AgSTl [Pnma] by PET-OMAD-S (machine-learned potential) -> VRH shear modulus G 12.52 GPa, Young's modulus E in the Hill approximation 33.01 GPa, ν (Hill average) 0.318, polycrystalline P-wave velocity 2.370 km s⁻¹, polycrystalline transverse sound velocity 1.224 km s⁻¹, Debye temperature from elastic wave velocities 143.9 K
Bi2S2Te [R3m] by HSE06 -> theoretical bandgap 1.15 eV
AsCdPSn [R3m] by r2SCAN+SOC (remark: The undoped crystal's own electrons and holes change the coefficient by 10 μV/K or more up to 10²⁰ per cm³ at 300 K, up to 10²⁰ at 600 K and up to 10²⁰ at 900 K, and the second set's often at heavier doping and lower temperature too. Those values, of which some even have their sign reversed, hang on the overlap, and on giving electrons and holes the same relaxation time. r2SCAN can close a real gap. HSE06 gives these bands a gap of 0.05 eV) -> intrinsic carrier density at 300 K 2.4e+19 cm^-3, intrinsic carrier density at 600 K 5.3e+19 cm^-3, intrinsic carrier density at 900 K 9.2e+19 cm^-3
AlInSe4Zn [I-4], valence-band holes by HSE06+SOC -> (PF/τ)_max (300 K, abs(S) ≥ 100 μV/K) 12 ×10¹⁰ W/(m K² s)
P2Se6Te [R3], at 300 K by r2SCAN+rVV10 -> median heat-carrier speed in the most thermally conductive direction 1.2 km s⁻¹, median phonon lifetime (heat-carrying modes, κ_max direction) 9.0 ps
Cu2O12Ti5 [P2_1/c], (100) slab by r2SCAN+U+rVV10 -> VBM depth below vacuum 6.17 eV
As4La2Pd4Sr [Pmmm] by r2SCAN -> shortest Pd–As distance 2.46 Å, shortest La–As distance 3.22 Å, shortest Sr–Pd distance 3.24 Å
MgCdS2 [R3m], at 300 K by r2SCAN -> κ_lat 13 W/(m K), lattice thermal conductivity without isotope scattering 14 W/(m K), lattice contribution to the thermal conductivity with 100 nm grains 7.1 W/(m K), thermal diffusivity due to phonons 8.4 mm²/s, isochoric heat capacity Cv 1.56 MJ/(m³ K), mode-heat-capacity-weighted average anharmonic linewidth as a percentage of frequency 1.1
LaMoO6Ra2 [C2/m] by r2SCAN+U shifted to the HSE06 gap -> theoretical energy difference ΔE (absorption onset minus band gap) 1.82 eV, photon energy at which the direct absorption coefficient reaches 10 μm⁻¹ 3.11 eV, optical absorption coefficient for vertical transitions at a wavelength of 589 nm 0.25 per μm, photovoltaic efficiency limit of a 0.5 μm film from direct optical transitions 8.0 %
AlTiZr2 [Fm-3m], (110) slab, 7.2 Å film by PBEsol -> average DOS within approximately ±0.2 eV of the Fermi level 1.391 states/eV per atom, spin polarization near the Fermi level 4.12 %, maximum local spin moment 1.306 μ_B
O14Tl3V5 [P31m] by r2SCAN -> electron effective mass mn* (density of states) 6.8 mₑ, effective density of states in the conduction band at 300 K 4.4e+20 cm^-3, E_CB2 − E_CB1 0.00 eV, hole effective mass 2.4 mₑ, m*_DOS,h 6.5 mₑ, valence band effective density of states Nv at 300 K 4.2e+20 cm^-3
GaHfSc2, film with its surfaces parallel to the (110) planes, about 9 Å thick (on the ordered crystal's own axes), with Pb for the outermost Ga by vdW-DF3-opt2 -> work function 4.23 eV